DFT results

At the r²SCAN level, the (001) face of YScNi2Al (Imm2) (top layer half a plane of Sc, then Ni2Al) shows a work function of 3.29 eV. At the BEEF-vdW level, the (110) surface of Ca3CuN2O (P4/mmm) (7.4 Å film) shows a work function of 3.57 eV. At the GGA-PBEsol level, a (100) film of SrScP (roughly 10 angstroms thick, using the ordered phase's crystallographic axes, outermost scandium atoms replaced by zirconium) shows a work function of 3.31 eV. According to GGA-PBEsol, the (0001) face of CoRh4Pd2 (R-3m) has a work function of 5.21 eV. According to LDA, a (001) film of TiPtAu (roughly 8 angstroms thick, using the ordered phase's crystallographic axes, outermost gold atoms replaced by copper) has a work function of 5.02 eV. According to r²SCAN, the (10-10) face of ErPdSn (P-62m) (top layer half a plane of ErPdSn, then Sn) has a work function of 4.06 eV. According to r²SCAN, the (111) face of SrNi2P4 (Fddd) (top layer Sr, then 2 P) has a work function of 3.28 eV. At the r²SCAN level, the (100) surface of VAuAl (P4/nmm) (ending in VAuAl over VAuAl) shows a work function of 3.92 eV. At the HSE03 level, the (001) surface of NbRh (P2/m) (4.5 Å film) shows a work function of 4.52 eV. According to r2SCAN+SOC, the (100) surface of InSnBi (I4mm) (9.0 Å film) has a work function of 4.05 eV. At the r²SCAN level, the (22-1) surface of Fe7Al (C2/m) shows a work function of 4.76 eV. At the r²SCAN level, the (001) face of Ni7PdSi8 (P-1) (spin polarization neglected) shows a work function of 4.79 eV. According to TM, the (001) face of Mg4YPt2 (P42/mnm) (slab thickness = 11.1 Å) has a work function of 3.87 eV. According to r²SCAN, the (10-10) surface of Ca3Ni5 (P63/mmc) has a work function of 2.62 eV. According to r²SCAN, the (110) surface of Ta4Fe4Si7 (I4/mmm) (ending in 2 Si (out of 3 Si) over 2 Si, Ta, 2 Fe, 2 Ta, Ta2Si4, 2 Ta, 2 Fe, Ta, 2 Si, 3 Si and 4 Fe) has a work function of 5.25 eV. According to r²SCAN, the (010) face of MgPtPd4 (Cmmm) (slab thickness = 17.4 Å) has a work function of 4.89 eV.